Simulation summary

Compound & Space group & Theory & Remark & Intrinsic σ/τ at 300 K [×10¹⁸ per Ω m s] & Intrinsic σ/τ at 600 K [×10¹⁸ per Ω m s] & Intrinsic σ/τ at 900 K [×10¹⁸ per Ω m s] \\
\hline
In$_{3}$LaTe$_{6}$Y$_{2}$ & #12 & r2SCAN+SOC & The undoped crystal's own electrons and holes change the coefficient by 10 μV/K or more up to 10¹⁸ per cm³ at 300 K, up to 10¹⁹ at 600 K and up to 10¹⁹ at 900 K, and the second set's often at heavier doping and lower temperature too. Those values hang on the gap, and on giving electrons and holes the same relaxation time. r2SCAN usually makes a gap too narrow. HSE06 gives these bands a gap of 0.28 eV & 0.079 & 1.0 & 2.9 \\